First-principles data

Calculations on AlNbO4 (Cmc2_1, no. 36) with MACE-MPA-0 (machine-learned potential) yield a conventional cell volume (Z = 4) of 299.5 Å³.
With MACE-MPA-0 (machine-learned potential), we obtain for Mn4HgPb (P-6m2, no. 187) (remark: not the ground state) a unit-cell volume (6 atoms) of 104.9 Å³.
Calculations on PbGeSeTe (R3m, no. 160) with PET-OMAD-S (machine-learned potential) yield a unit cell volume (hexagonal axes, 12 atoms) of 327.0 Å³ and a volume per atom of 27.25 Å³.
With SCAN, we obtain for Mg4CdHgS6 (P2/m, no. 10) a cell volume of 223.0 Å³ and a number of formula units Z of 1.
With GFN1-xTB (tight binding), we obtain for GaAl3P4 (Cm) a unit cell volume of 346.5 Å³ and a number of formula units Z of 2.
Calculations on NaSiH (P21/m) with OFR2 yield a cell volume of 97.49 Å³ and a number of formula units Z of 2.
With r2SCAN+U, we obtain for LiNi3O4 (I4_1, no. 80) a cell volume V (64 atoms) of 563.8 Å³.
Calculations on TiFe5 (F-43m, no. 216) with GGA-PBEsol yield a unit cell volume (Z = 4) of 283.3 Å³.
With PET-OMat-S (machine-learned potential), we obtain for Sc3Ni2Zn (P4/mmm) a unit-cell volume (6 atoms) of 100.7 Å³.
Calculations on Zr2Os3Ir (P63/mmc) with r²SCAN yield a cell volume of 201.0 Å³, a number of formula units Z of 2 and a volume per atom of 16.75 Å³.
Calculations on SrS2 (I4/mcm, no. 140) with GGA-PBEsol yield a unit cell volume (12 atoms) of 276.6 Å³ and a volume per atom of 23.05 Å³.
With r²SCAN, we obtain for Sr2Pt4AgZn3 (P-4m2) a unit cell volume of 197.8 Å³, a number of atoms in the cell of 10 and a volume per atom of 19.78 Å³.
With r²SCAN, we obtain for Ca2Ir2Ga (C2/c, no. 15) a unit cell volume (Z = 4) of 416.0 Å³.
Calculations on In3GaN4 (R3m, no. 160) with PET-MAD-S 1.6+D3(BJ) (machine-learned potential) yield a unit-cell volume (hexagonal axes, 24 atoms) of 345.7 Å³ and a volume per atom of 14.40 Å³.
With PET-MAD-S 1.6 (machine-learned potential), we obtain for LiBa2AgAs2 (P-6m2) a unit cell volume of 165.0 Å³, a number of formula units Z of 1 and a volume per atom of 27.50 Å³.
Calculations on Tl5SrTiVS8 (P2_12_12, no. 18) with r2SCAN+rVV10 yield a cell volume (Z = 2) of 843.2 Å³.
With r²SCAN, we obtain for fluorite TiO2 (Fm-3m) a cell volume (12 atoms) of 110.8 Å³.
With r2SCAN+rVV10, we obtain for Ba8As5Cl (I-4) a volume of the unit cell of 972.2 Å³ and a number of formula units Z of 2.
Calculations on Sr2TiTaO6 (P4/mmm, no. 123) with CHGNet 0.3.0 (machine-learned potential) yield a conventional cell volume of 129.9 Å³ and a number of atoms in the cell of 10.
With r²SCAN, we obtain for CeIrAl (Pnma, no. 62) a cell volume V of 236.4 Å³ and a number of atoms in the cell of 12.
Calculations on Hf2SnSSe5 (Cm, no. 8) with SCAN+rVV10 yield a cell volume (Z = 2) of 457.4 Å³.
Calculations on KCu3S2 (C2/m, no. 12) with RPBE yield a conventional cell volume (24 atoms) of 466.1 Å³.
Calculations on SrC2 (C2/m, no. 12) with GGA-PBEsol yield a unit-cell volume of 224.5 Å³ and a number of formula units Z of 4.
Calculations on FrKAlAgCl6 (F-43m, no. 216) with TM yield a conventional cell volume of 1023 Å³ and a number of atoms in the cell of 40.